Simulation summary

## CdSnAs₂ (110)/InGaAs₂ (100) [zincblende (110)] heterointerface
r2SCAN+rVV10 with HSE06 band edges results
remark: not checked against measurements
band offset VBM(CdSnAs₂) − VBM(InGaAs₂): 0.00 eV
band offset CBM(CdSnAs₂) − CBM(InGaAs₂): -0.37 eV

## cubic ZrO₂ (111)/V₂O₅ (001) heterointerface
r2SCAN+rVV10 with HSE06 band edges results
band offset VBM(ZrO₂) − VBM(V₂O₅): 1.82 eV
band offset CBM(ZrO₂) − CBM(V₂O₅): 3.98 eV

## CdTe (100)/SrMg₂Sb₂ (10-11) heterointerface
r2SCAN+rVV10 with HSE06 band edges results
band offset VBM(CdTe) − VBM(SrMg₂Sb₂): -0.539 eV
band offset CBM(CdTe) − CBM(SrMg₂Sb₂): -0.542 eV

## ZnSnP₂ (110)/CdSiAs₂ (110) heterointerface
r2SCAN+rVV10 results
remark: not checked against measurements
band offset VBM(ZnSnP₂) − VBM(CdSiAs₂): -0.07 eV
band offset CBM(ZnSnP₂) − CBM(CdSiAs₂): 0.11 eV

## BaCl₂ (001)/rhombohedral Ga₂O₃ (10-11) heterointerface
r2SCAN+rVV10 with HSE06 band edges results
band offset VBM(BaCl₂) − VBM(Ga₂O₃): 0.78 eV
band offset CBM(BaCl₂) − CBM(Ga₂O₃): 2.40 eV

## TiS₃ (10-1)/CuGaS₂ (101) heterointerface
r2SCAN+rVV10 with HSE06 band edges results
band offset VBM(TiS₃) − VBM(CuGaS₂): -0.0106 eV
band offset CBM(TiS₃) − CBM(CuGaS₂): -1.11 eV

## NaScO₂ (0001)/TiO₂ (101) [P4₂/mnm] heterointerface
r2SCAN+rVV10 with HSE06 band edges results
band offset VBM(NaScO₂) − VBM(TiO₂): 2.22 eV
band offset CBM(NaScO₂) − CBM(TiO₂): 4.64 eV

## SrF₂ (111)/Ag₂O₃ (110) heterointerface
r2SCAN+rVV10 with HSE06 band edges results
band offset VBM(SrF₂) − VBM(Ag₂O₃): -2.04 eV
band offset CBM(SrF₂) − CBM(Ag₂O₃): 5.33 eV